Calculated properties

At the HSE06 level, double perovskite barium lutetium tantalate shows a volume of the conventional unit cell of 589.6 Å³ and a number of formula units Z of 4.

At the PET-MAD-S 1.6+D3(BJ) (machine-learned potential) level, BiSbTe2Se in R3m shows a volume of the conventional unit cell (hexagonal axes, Z = 3) of 474.8 Å³.